Calculated properties

hexagonal Sb2Te was studied in r²SCAN, where its −Re(ε)/Im(ε) at a wavelength of 300 nm equals 1.12, its reflectance R at λ = 300 nm equals 64 %, its luminous transmittance in daylight (10 nm film) equals 9 % and its reflectivity difference ΔR between polarisations at λ = 300 nm equals 2 points.